{"compound": "HfPbRb2Te4", "space_group": "P2/m", "method": "r2SCAN+rVV10", "electron effective mass me* along the b direction [m0]": 0.19, "me* along [101] [m0]": 1.6}
{"compound": "C4H14Cl2N2O6Zn", "space_group": "C2/c", "method": "r2SCAN+rVV10", "electron effective mass me* along the b direction [m0]": 1.5, "electron effective mass at 10° from the c axis [m0]": 3.8, "electron mass in a direction 10° away from the perpendicular to the b–c plane [m0]": 16}
{"compound": "Al2Rb3P3", "space_group": "P2_1/m", "method": "r2SCAN+rVV10", "electron effective mass at 4° from the c axis [m0]": 0.55, "electron effective mass me* along the b direction [m0]": 0.59, "electron mass in a direction 4° away from the perpendicular to the b–c plane [m0]": 1.3}
{"compound": "In2NiSe4", "space_group": "P1", "method": "r2SCAN+rVV10", "electron effective mass at 13° from [11−1] [m0]": 0.87, "electron effective mass at 13° from [1−11] [m0]": 1.4, "electron effective mass at 13° from [011] [m0]": 3.2}
{"compound": "In2Te2S", "space_group": "C2/m", "method": "r2SCAN+rVV10", "electron effective mass me* along the b direction [m0]": 0.19, "me* at 12° from the ab-plane normal [m0]": 0.49, "me* at 12° from a [m0]": 3.3}
{"compound": "K2NaAsCl6", "space_group": "R-3", "method": "r2SCAN+rVV10", "electron mass m* in the basal (ab) plane [m0]": 1.0, "electron effective mass along c [m0]": 0.72}
{"compound": "CuGdSrSe3", "space_group": "Pnma", "method": "r2SCAN+rVV10", "electron effective mass me* along the b direction [m0]": 0.34, "electron effective mass along c [m0]": 1.1, "conduction-band effective mass along a [m0]": 1.3}
{"compound": "C10H6N6O3", "space_group": "P-1", "method": "r2SCAN+rVV10", "electron effective mass m* along a direction tilted 3° from the reciprocal axis b* [m0]": 3.6, "me* at 3° from a [m0]": 7.3}
{"compound": "HfMgNa2Te4", "space_group": "P2/m", "method": "r2SCAN+rVV10", "electron effective mass me* along the b direction [m0]": 0.16, "me* along [101] [m0]": 0.93, "electron effective mass at 3° from [10−1] [m0]": 35}
{"compound": "Ba2BO3Br", "space_group": "P-3m1", "method": "r²SCAN", "electron mass m* in the basal (ab) plane [m0]": 0.48, "electron effective mass along c [m0]": 0.75}
{"compound": "Cu2Se3O6", "space_group": "P-1", "method": "r2SCAN+rVV10", "electron effective mass me* (4° off the b-axis) [m0]": 1.6, "electron mass in a direction 16° away from the perpendicular to the b–c plane [m0]": 14, "me* at 14° from the ab-plane normal [m0]": 27}
{"compound": "Ba5P8", "space_group": "C2/m", "method": "r2SCAN+rVV10", "electron effective mass at 12° from [101] [m0]": 0.37, "electron effective mass at 17° from [10−1] [m0]": 0.81, "electron effective mass me* along the b direction [m0]": 0.93}
{"compound": "RuKH2Cl8", "space_group": "P-1", "method": "r2SCAN+rVV10", "electron effective mass at 12° from [1−11] [m0]": 20, "electron effective mass at 22° from [110] [m0]": 32, "electron effective mass at 19° from [011] [m0]": 38}
{"compound": "PdS2O7", "space_group": "P2_1/c", "method": "r²SCAN", "conduction-band effective mass along a [m0]": 14}
{"compound": "RbCsP3", "space_group": "Fmmm", "method": "r2SCAN+rVV10", "electron effective mass along c [m0]": 0.38, "electron effective mass me* along the b direction [m0]": 0.75, "conduction-band effective mass along a [m0]": 2.4}
{"compound": "C10H7Br2NO2", "space_group": "P-1", "method": "r2SCAN+rVV10", "me* at 9° from a [m0]": 4.9, "electron effective mass m* along a direction tilted 13° from the reciprocal axis b* [m0]": 12, "me* at 18° from the ab-plane normal [m0]": 28}
{"compound": "C9H10N3O9Sm", "space_group": "P-1", "method": "r2SCAN+rVV10", "electron effective mass at 20° from [110] [m0]": 4.5, "electron effective mass at 20° from [10−1] [m0]": 6.8, "electron effective mass at 16° from [1−11] [m0]": 22}
{"compound": "LaAmCl6", "space_group": "P-6", "method": "r2SCAN+rVV10", "electron effective mass along c [m0]": 32}
{"compound": "TeO2", "space_group": "Ima2", "method": "r²SCAN", "conduction-band effective mass along a [m0]": 0.27, "electron effective mass along c [m0]": 0.99, "electron effective mass me* along the b direction [m0]": 7.5}
{"compound": "CrAlSe3", "space_group": "P2_1/m", "method": "r2SCAN+rVV10", "electron mass in a direction 3° away from the perpendicular to the b–c plane [m0]": 2.4, "electron effective mass me* along the b direction [m0]": 2.5, "electron effective mass at 3° from the c axis [m0]": 22}
{"compound": "CuMoO4-III", "space_group": "P-1", "method": "r²SCAN", "electron effective mass at 9° from [10−1] [m0]": 1.1, "electron effective mass at 21° from [1−11] [m0]": 3.4, "electron effective mass at 8° from [111] [m0]": 35}
{"compound": "Al7YN8", "space_group": "Cm", "method": "r²SCAN", "electron effective mass me* along the b direction [m0]": 0.29, "me* at 16° from the ab-plane normal [m0]": 0.30, "me* at 16° from a [m0]": 0.32}
{"compound": "BiEu3Pb4O14", "space_group": "R-3m", "method": "r²SCAN", "electron mass m* in the basal (ab) plane [m0]": 6.1, "electron effective mass along c [m0]": 4.5}
{"compound": "Cs2ZrAg2Po4", "space_group": "C222", "method": "r2SCAN+rVV10", "conduction-band effective mass along a [m0]": 0.48, "electron effective mass along c [m0]": 0.74, "electron effective mass me* along the b direction [m0]": 1.2}
{"compound": "MoRb2Se2S", "space_group": "C2/m", "method": "r2SCAN+rVV10", "electron effective mass at 3° from [10−1] [m0]": 3.1, "electron effective mass me* along the b direction [m0]": 5.2, "electron effective mass at 19° from [101] [m0]": 8.6}
{"compound": "C16H12N2NiO5", "space_group": "P-1", "method": "r2SCAN+rVV10", "electron effective mass me* (20° off the b-axis) [m0]": 2.8, "me* at 21° from a [m0]": 6.1}
{"compound": "FeNa2GeS4", "space_group": "I-4", "method": "r²SCAN", "electron mass m* in the basal (ab) plane [m0]": 4.6, "electron effective mass along c [m0]": 3.6}
{"compound": "SrRb6Br8", "space_group": "R-3", "method": "r2SCAN+rVV10", "electron mass m* in the basal (ab) plane [m0]": 0.40, "electron effective mass along c [m0]": 0.38}
{"compound": "ZrNa2I6", "space_group": "R-3", "method": "r2SCAN+rVV10", "electron mass m* in the basal (ab) plane [m0]": 2.2, "electron effective mass along c [m0]": 11}
{"compound": "C12H13N3O4", "space_group": "Cc", "method": "r2SCAN+rVV10", "electron effective mass me* along the b direction [m0]": 16, "me* at 10° from the ab-plane normal [m0]": 21, "me* at 10° from a [m0]": 30}
{"compound": "TiNpMnO6", "space_group": "P-31c", "method": "r2SCAN+U", "electron mass m* in the basal (ab) plane [m0]": 4.5, "electron effective mass along c [m0]": 6.6}
{"compound": "Na3TbEr2Te6", "space_group": "C2/m", "method": "r2SCAN+rVV10", "electron effective mass me* along the b direction [m0]": 0.39, "conduction-band effective mass along a [m0]": 0.39, "effective mass of electrons along the ab-plane normal [m0]": 0.63}